Calculated properties

orthorhombic Rb2CoS2 [Ibam, #72] / r2SCAN+rVV10 / total magnetic moment 0.00 μB per formula unit
VNF [Cmmm] / PBEsol (remark: not the ground state) / net magnetic moment 1.0 μB per formula unit
cubic RbGeBr3 / r²SCAN / total spin moment per formula unit 0.00 μB
Ba6Ga7O16 [I-43d] / r²SCAN / magnetic moment 0.00 μB per formula unit
orthorhombic Ni2ZrCN4 [Pmm2, #25] / r2SCAN+rVV10 / total spin moment 0.8 μB per formula unit
Ti3VO8 [P2/m] / LDA (remark: another spin order may be lower) / net magnetic moment 1.00 μB/formula unit
TaO(AsO4) [P4/n] / r2SCAN+rVV10 / total spin moment per formula unit 0.00 μB
rhombohedral Mg3Al2Se6 [R-3m, #166] / r2SCAN+rVV10 / total spin moment 0.00 μB/formula unit
tetragonal PbPd2O4 [I4_1/a, #88] / r²SCAN / magnetic moment 0.00 μB per formula unit
Cd3SeS2 [Fdd2] / r2SCAN+rVV10 / total spin moment 0.00 μB/formula unit
rhombohedral Ti2FeN [R-3m, #166] / PBEsol+SOC (remark: other calculations of this phase find no net moment) / total magnetic moment per formula unit 1.05 μB
cubic Sr2ScRuO6 [Fm-3m, #225] / r²SCAN / net moment per formula unit 0.00 μB
Sr2MnSn2O8 [C2/m] / r2SCAN+U / total spin moment per formula unit 0.00 μB
aluminate sodalite Cd4Al6O12Te / r²SCAN / total magnetic moment 0.00 μB per formula unit
Hf2In2N [P-3m1] / r²SCAN / magnetic moment 0.00 μB/formula unit
orthorhombic CsAuMnTe2 [Cmme, #67] / HSE06 (remark: not the ground state) / total magnetic moment 5.0 μB per formula unit
Ti2Co3Si [R-3m] / r²SCAN / net moment 0.00 μB/formula unit
Li2Mg6FeGaO8(CO3)2 [Pc] / r2SCAN+U / total spin moment 0.00 μB per formula unit
YAl2 [P63/mmc] / r²SCAN / net magnetic moment 0.00 μB per formula unit
CsLaCu4As4 [P4/mmm] / r²SCAN / magnetic moment per formula unit 0.00 μB
Na2CuO2 [I4/mmm] / PBEsol (remark: another spin order may be lower) / net magnetic moment 1.0 μB per formula unit
cubic HfO2 / r2SCAN+rVV10 / total spin moment 0.00 μB/formula unit
Sc3TiZn4 [P4/mmm] / r²SCAN / net magnetic moment 0.00 μB/formula unit
cubic Fe3Sn7 [Im-3m, #229] / r²SCAN / magnetic moment 0.00 μB per formula unit